Formula, Space group, System, experiment, Method, Remark, Result
Sr-Ni-Ru-In compound Sr2NiRuIn4, Amm2, -, -, r2SCAN, -, average Bader volume per Sr atom 19.9 Å3; average Bader volume per Ni atom 19.4 Å3; average Bader volume per Ru atom 24.8 Å3; average Bader volume per In atom 26.9 Å3
Ca-Y-Zn compound Ca2YZn3, -, "(110) slab, approximately 8 Å thick", -, HSE06, -, density of states within about 0.2 eV of the Fermi energy 0.787 states/eV per atom
BeAlSiO4(OH), P21/c, -, "density = 3.1 g/cm³ (euclase, monoclinic)", r2SCAN, -, E_hull 0.0 meV/atom; cohesive energy 5.97 eV/atom; ρ_calc 3.09 g/cm3
LiBa2Fe2N3, C2/c, -, -, r2SCAN, -, "fraction of the positive contribution to thermal expansion canceled by modes with negative Grüneisen parameters at 300 K (r2SCAN) 0.00 %; α_V/3 at 300 K (r2SCAN, full QHA) 13.1 ppm/°C"
WSeS/phosphorene heterobilayer, -, -, -, r2SCAN+rVV10 with HSE06 band edges, this method failed a lab check: barrier for holes, VBO (phosphorene relative to WSeS) 0.524 eV
K3Ce3InSe8 (potassium cerium indium selenide), R-3m, -, -, r2SCAN+rVV10, -, partial DOS of Ce 5d states at E_F per eV and Ce atom 0.007; partial DOS of Ce 4f states at E_F per eV and Ce atom 4.71; partial DOS of In 5s states at E_F per eV and In atom 0.001; partial DOS of In 5p states at E_F per eV and In atom 0.001; partial DOS of Se 4p states at E_F per eV and Se atom 0.004
CaYNi2, Amm2, -, -, r2SCAN, -, average Bader volume per Ca atom 14.5 Å3; average Bader volume per Y atom 18.5 Å3; average Bader volume per Ni atom 25.2 Å3
NiMoF6, R-3, -, -, PBEsol, -, ΔE_f -2.13 eV/atom
VPt2Al4, R-3m, -, -, PBEsol, not the ground state, net spin moment 0.00 μ_B/atom
ZrTiGe2O8, I-4, -, -, r2SCAN, doubtful, electron band mass 7.80 m_0
Ca3Rh7Ga2, R-3m, -, -, r2SCAN, -, imaginary part of the interband dielectric function at 3 eV 9.1; imaginary part of the interband dielectric function at 5 eV 6.0
Ir3Hf on amorphous Al2O3, -, -, -, r2SCAN, a learned potential made the glass; this method failed a lab check: effective work function on HfO₂, gate electrode EWF 4.604 eV
SrPd5Si3, Cmcm, -, -, r2SCAN, -, V/N 17.3 Å3/atom
ZrRuAs (zirconium ruthenium arsenide), P-62m, -, -, PET-OMat-S (machine-learned potential), -, V/N 16.7 Å3/atom
amorphous InGaZnO4, -, "interstitial O, mean over sites, Fermi level at the valence band's top, against O2 molecules", -, HSE06, this method failed its lab check; a learned potential made the glass, formation energy of the +1 charge state 0.11 eV; formation energy of the 0 charge state 1.16 eV; formation energy of the -1 charge state 3.23 eV; formation energy of the -2 charge state 4.63 eV
BaMg3Ge2 (barium magnesium germanide), C2/m, -, -, r2SCAN, -, second-order elastic constant C46 -7.1 GPa
Ta (tantalum), Im-3m, "Na_Ta defect, sublattice concentration 1/32", -, MACE-MPA-0 (machine-learned potential), -, substitutional energy 2.99 eV
La-Pt compound LaPt, Cmcm, -, -, r2SCAN, -, ρ_calc 10.96 g/cm3; energy above the convex hull of competing phases -78 meV/atom; cohesive energy 6.08 eV/atom; total density of states (TDOS) at E_F 0.74 per eV per atom
Sc5Co4Pd, P4/mmm, -2% biaxial strain in the (001) plane, -, r2SCAN, doubtful, energy relative to the unstrained structure 9.222 meV/atom
CuPt-ordered InAs0.5P0.5, -, "Mg_In defect, 3a site at (0, 0, 0.5)", -, HSE06, -, (0/−1) CTL above the VBM 0.02 eV; (0/−1) CTL below the CBM 0.81 eV
Sc-Mg-Pt compound Sc3MgPt2, P4/mmm, -, -, r2SCAN, -, ΔE_f -0.91 eV/atom
Ca2CePuN4 (calcium cerium plutonium nitride), P2/m, -, -, r2SCAN, -, density of states effective mass for electrons 5.1 m_0; conduction band effective density of states N_c at 300 K 2.9e+20 cm⁻³; spacing of the two lowest conduction bands in the spin channel of the CBM 0.00 eV; energy offset to the CBM of the other spin channel 0.26 eV; effective hole mass 1.0 m_0; density of states effective mass of holes 0.70 m_0
rutile hafnium oxide, P4_2/mnm, Nb_Hf defect, -, r2SCAN with HSE06 band edges, -, no. of unpaired electrons for defect charge +1 0.00; no. of unpaired electrons for defect charge 0 1; no. of unpaired electrons for defect charge -1 2; no. of unpaired electrons for defect charge -2 3; no. of unpaired electrons for defect charge -3 2
Mo-Co-Al compound Mo3Co3Al2, R32, -, -, r2SCAN+rVV10, -, density of states within about 0.4 eV of the Fermi energy 0.840 states/eV per atom